| Formula | Space group | Functional | Calculated widest gap near the Fermi level [eV] | Calculated gap between filled and empty levels [eV] |
|---|---|---|---|---|
| monoclinic ordered In0.5Ga0.5S0.5Se0.5 | C2/m, no. 12 | GW (G0W0 from r²SCAN) | 2.081 | 2.081 |